PBEsol predicts that the SrMnSb₂ (100) surface (space group P4/nmm, No. 129) (6.5-Å-thick slab) (remark: not the ground state) has a magnetization M of 0.55 μB/atom.

r2SCAN gives Re₃Se₂Te₄ (space group P6̄m2, No. 187) a magnetization M of 0.28 μB/atom.

LDA predicts that ScNiCoIn (space group F4̄3m, No. 216) (at the lattice parameters of ScIrCoIn) has a magnetization M of 0.08 μB/atom.

r²SCAN+rVV10 gives Ag(O₂)F (space group Cmcm, No. 63) a magnetization M of 0.00 μB/atom.

r2SCAN predicts that Ba2CuRuO6 (space group I4/mmm) has a magnetization M of 0.00 μB/atom.

r²SCAN+U gives V2O2(AsO4) (space group P212121) (remark: the magnetic order is undecided) a magnetization M of 0.33 μB/atom.

r2SCAN predicts that Ti₂FeCo₉ (space group P4/mmm, No. 123) (remark: doubtful) has a magnetization M of 1.18 μB/atom.

r2SCAN predicts that Sc₅SiTe₄ (space group I4/m, No. 87) has a magnetization M of 0.07 μB/atom.

r2SCAN gives Na₄NpSe₅ (space group I4/m, No. 87) (remark: the magnetic order is undecided) a magnetization M of 0.00 μB/atom.

r²SCAN+rVV10 gives MnFePo₂ (space group Pccm, No. 49) a magnetization M of 0.00 μB/atom.

r2SCAN predicts that Mn3Cu5 (space group P2/m) (on the lattice of Mn3Pd5) has a magnetization M of 0.00 μB/atom.

TASK predicts that CoAu₆Al (space group P4/mmm, No. 123) (remark: not the ground state) has a magnetization M of 0.00 μB/atom.

r²SCAN+rVV10 gives Tl₂CaTe₂ (space group P3̄m1, No. 164) a magnetization M of 0.00 μB/atom.

r2SCAN predicts that MgZn₂Te₃ (space group Cc, No. 9) has a magnetization M of 0.00 μB/atom.

r2SCAN gives V₄MnRu₅ (space group P4/mmm, No. 123) a magnetization M of 0.61 μB/atom.

r2SCAN gives Cu₂AlBTe₄ (space group I4̄, No. 82) a magnetization M of 0.00 μB/atom.

r²SCAN+rVV10 gives K₂YUSe₄ (space group P2/m, No. 10) a magnetization M of 0.00 μB/atom.

r2SCAN gives YIrO₅ (space group C2/c, No. 15) a magnetization M of 0.00 μB/atom.

r2SCAN predicts that Y(CO₃)₂ (space group I4̄2d, No. 122) has a magnetization M of 0.11 μB/atom.

r2SCAN gives LaFe2Si (space group R-3m) a magnetization M of 0.87 μB/atom.

r2SCAN predicts that La₂Ni₁₆Ga (space group R3m, No. 160) has a magnetization M of 0.36 μB/atom.

HSE06 gives Zr₂CrFe₃ (space group R3̄m, No. 166) (remark: not the ground state) a magnetization M of 1.53 μB/atom.

HSE06 predicts that EuAgTeF (space group P4/nmm, No. 129) (+3% strain applied along the [110] axis) has a magnetization M of 1.75 μB/atom.

PBEsol predicts that CuInGa₄O₈ (space group F4̄3m, No. 216) has a magnetization M of 0.01 μB/atom.

r2SCAN predicts that V₂S₃ (space group C2/c, No. 15) has a magnetization M of 0.80 μB/atom.

r2SCAN predicts that Ga₅RuO₄ (space group P2₁/m, No. 11) has a magnetization M of 0.00 μB/atom.

r²SCANh predicts that MgHg₃Te₄ (space group P4̄3m, No. 215) has a magnetization M of 0.00 μB/atom.

r2SCAN gives the (001) surface of V4SbSe8 (space group F-43m) (15.3 Å film) a magnetization M of 0.58 μB/atom.

PBEsol predicts that TlAgSe₂ (space group P3̄1m, No. 162) has a magnetization M of 0.00 μB/atom.

r²SCAN+U gives La11V4O26 (space group P-1) a magnetization M of 0.02 μB/atom.

r2SCAN predicts that Hf₂MnNi₉ (space group P4/mmm, No. 123) has a magnetization M of 0.47 μB/atom.

r²SCAN+rVV10 gives stannite-type Cu₂ZnSiTe₄ a magnetization M of 0.00 μB/atom.